{"compound": "Yb2EuSbBr3", "space_group": "P4/mmm", "method": "r2SCAN+rVV10", "net magnetization [μB/atom]": 1.00}